Computed values

V$_{2}$TiSr$_{3}$O$_{9}$ in C2
functional: r2SCAN+U
out-of-plane hole effective mass (⊥ ab): 2.5 m₀
m*$_{h}$,b: 2.7 m₀
hole eff. mass (a direction): 3.5 m₀